Calculated properties

When MnO8Sr4Ti (space group Cmmm) is calculated with r2SCAN+U, the phonon contribution to the entropy (T = 50 K) is 15 J/(mol K), the phonon contribution to the entropy (T = 100 K) is 71 J/(mol K), the phonon contribution to the entropy (T = 200 K) is 196 J/(mol K), the phonon contribution to the entropy (T = 298 K) is 300 J/(mol K), the phonon contribution to the entropy (T = 600 K) is 517 J/(mol K) and the phonon contribution to the entropy (T = 1000 K) is 687 J/(mol K).
We ran r2SCAN meta-GGA on O8SiZr3 (space group I-42m) and found that its phonon contribution to the entropy (T = 50 K) is 8 J/(mol K), its phonon contribution to the entropy (T = 100 K) is 38 J/(mol K), its phonon contribution to the entropy (T = 200 K) is 116 J/(mol K), its phonon contribution to the entropy (T = 298 K) is 191 J/(mol K), its phonon contribution to the entropy (T = 600 K) is 361 J/(mol K) and its phonon contribution to the entropy (T = 1000 K) is 505 J/(mol K).
When Ag2La2O2SeTe (space group P4mm) is calculated with r2SCAN meta-GGA, the phonon contribution to the entropy (T = 50 K) is 49.6 J/(mol K), the phonon contribution to the entropy (T = 100 K) is 123.2 J/(mol K), the phonon contribution to the entropy (T = 200 K) is 230.4 J/(mol K), the phonon contribution to the entropy (T = 298 K) is 301.6 J/(mol K), the phonon contribution to the entropy (T = 600 K) is 435.2 J/(mol K) and the phonon contribution to the entropy (T = 1000 K) is 536.0 J/(mol K).
We ran r2SCAN meta-GGA on AlHO4Sr3 (space group I4/mcm) and found that its phonon contribution to the entropy (T = 50 K) is 15.3 J/(mol K), its phonon contribution to the entropy (T = 100 K) is 58.5 J/(mol K), its phonon contribution to the entropy (T = 200 K) is 137.7 J/(mol K), its phonon contribution to the entropy (T = 298 K) is 198.9 J/(mol K), its phonon contribution to the entropy (T = 600 K) is 331.2 J/(mol K) and its phonon contribution to the entropy (T = 1000 K) is 439.2 J/(mol K).